Calculated properties

Ba2CoWO6 in Fm-3m, gap: own, wavelength: 193, period: 100, width: 30, height: 150 by r2SCAN with the gap of VASP's r2SCAN, with independent particles -> n_film(193 nm) 1.70, Im(ñ) of the film at 193 nm 0.43